Simulation summary

C18H10Cd2N4O12 (space group C2/m) by r²SCAN+rVV10 => field gradient Vzz (Cd) -4.69 ×10²¹ V/m², field gradient's asymmetry (Cd) 0.91
BaC2 (space group #15) by r2SCAN meta-GGA => highest polar longitudinal frequency 321 cm-1